{"formula": "Cr12FeRu2", "sg": "I4/m, no. 87", "xc": "PBEsol+DMFT", "electronic specific heat coefficient Cel/T [mJ/(mol K²)]": 66.06}